Calculated properties

Calculations on CdSiN2 (Pna21) with r2SCAN yield a static relative permittivity of 10.7.

Calculations on Nb2Zn3Al3 (Pmmm) with r2SCAN (remark: metallic, and in good metals electrons carry most of the heat) yield a bulk/shear modulus ratio of 1.48, a vl of 6.39 km s⁻¹, a shear wave velocity of 3.81 km s⁻¹, a vm of 4.22 km s⁻¹, a θD of 507 K and a κ_min of 1.3 W/(m·K).

With r2SCAN, we obtain for Fr3RbTe2O8 (P-3m1) an energy above hull (E_hull) of 0.0 meV atom⁻¹, a D_calc of 5.60 g/cm3 and a SOC-corrected formation energy of -1.489 eV per atom.

Calculations on In2HfS3 (P21/m) with a photodiode's simulation (drift-diffusion, with HSE06's gap and AMSET on r2SCAN's bands) yield a photodetector bandwidth of 0.68 GHz, an efficiency-bandwidth product of 0.68 GHz, a photocurrent density at saturation of 14683.5 A/cm² and a QE (λ = 580 nm) of 100 %.

Calculations on tetragonal LaSF(001)/rhombohedral Ba3P2O8(0001) with r2SCAN+rVV10 yield a work of separation W_sep of 0.26 J/m2, a shortest interfacial contact distance of 3.39 Å and an interface dipole barrier of 0.47 eV.

Calculations on Y6ZnSi2 (Immm) with r2SCAN yield an average volume of yttrium atoms by Bader partitioning of 22.2 Å3, an average volume of zinc atoms by Bader partitioning of 38.6 Å3 and an average volume of silicon atoms by Bader partitioning of 30.8 Å3.

With r2SCAN+rVV10, we obtain for Pm-3m LaSn3(110) on Fd-3m MgAl2O4(110) a shortest interfacial contact distance of 2.22 Å and an interface dipole barrier of -0.352 eV.

With r2SCAN, we obtain for MgAl2SiN4 (Pc) a formation energy from the elements of -1.48 eV per atom.

Calculations on the cubic CuBr(110)/cubic GaAs(110) heterojunction with r2SCAN+rVV10 with HSE06 band edges (remark: not checked against measurements) yield a ΔEv (CuBr relative to GaAs) of -0.60 eV and a ΔEc (CuBr relative to GaAs) of 0.28 eV. As measured, the interface of GaAs with CuBr has a valence band offset of 0.85 eV (in size, photoemission) and a conduction band offset of 0.74 eV (in size, photoemission).

With r2SCAN+U+rVV10, we obtain for RbYCoCl6 (C2) an effective density of states for holes at T = 300 K of 4.4e+20 cm⁻³, an energy separation to the next valence band of the same spin of 0.00 eV and an absolute VBM↑–VBM↓ separation of 0.07 eV.

Calculations on Tl2MoBr6 (I4/m) with r2SCAN+U+rVV10 yield a magnitude of ms(Mo) with SOC of 1.60 μ_B.

Calculations on LaCo5Si3 (Cmcm) with r2SCAN (remark: metallic, and in good metals electrons carry most of the heat) yield a bulk/shear modulus ratio of 2.27, a vl of 5.82 km s⁻¹, a shear wave velocity of 3.07 km s⁻¹, a vm of 3.43 km s⁻¹, a θD of 423 K and a κ_min of 1.1 W/(m·K).

With r2SCAN, we obtain for TiPtIn2 (Cmcm) a density of states at the Fermi energy including spin-orbit interaction of 0.33 per eV per atom.

With GAM, we obtain for MnAlSn (P4/nmm) (spins up-down-up-down) a magnetic moment of 0.00 Bohr magnetons per atom.

With r2SCAN, we obtain for Sc2V3Si4 (P21/c) a G of 110 GPa, a tensile modulus of 261 GPa, a Poisson's coefficient ν of 0.19, a D_calc of 4.42 g/cm3, a hydrostatic bulk modulus of 138 GPa and a universal anisotropy index (5G_V/GR + KV/KR − 6) of 0.10.

With r2SCAN+rVV10, we obtain for C4H10N4S2 (P21/c) a number of 2p electrons per carbon atom in filled states of 2.5, a DOS-weighted average of E − E_VBM over occupied C 2p states of -4.85 eV, a number of 1s electrons per hydrogen atom in filled states of 0.6, a DOS-weighted average of E − E_VBM over occupied H 1s states of -6.91 eV, a number of 2p electrons per nitrogen atom in filled states of 3.8 and a DOS-weighted average of E − E_VBM over occupied N 2p states of -5.48 eV.

With r2SCAN+rVV10, we obtain for ordered In0.2Ga0.8Sb (R3m) an effective mass of conduction electrons within the a–b plane of 0.022 m_0 and an electron effective mass along c of 0.032 m_0.

Calculations on Co2Hf3Si4 (C2/m) with OFR2 yield a mean density of states in a window of roughly ±0.2 eV centred on EF of 0.566 states/eV per atom.

With r2SCAN, we obtain for Nb2FeAu (P4/mmm) a formation energy from the elements of -0.02 eV per atom.

Calculations on ZrTa2Pd9 (I4/mmm) with r2SCAN yield a formation energy from the elements of -0.59 eV per atom.

With r2SCAN, we obtain for Ba6PtRu2O12Cl2 (P-3m1) a magnetic moment of 0.00 Bohr magnetons per atom.

Calculations on F_S in CuAu-ordered copper aluminum sulfide (in the growth that favours it most) with r2SCAN with HSE06 band edges yield an E_form (EF at midgap) of 2.21 eV.

Calculations on CuTaF6 (P42/mcm) with DD-r2SCANH yield a calculated direct band gap of 4.508 eV.

Calculations on Mg2Ag2Al (C2/c) with r2SCAN yield a main component Vzz of the EFG tensor at Al of -1.23 ×10²¹ V/m², a η of the EFG at Al of 0.83, an absolute value of eQV_zz/h at the aluminum nucleus of 4.37 MHz and a highest-frequency Al NQR line of 1.19 MHz.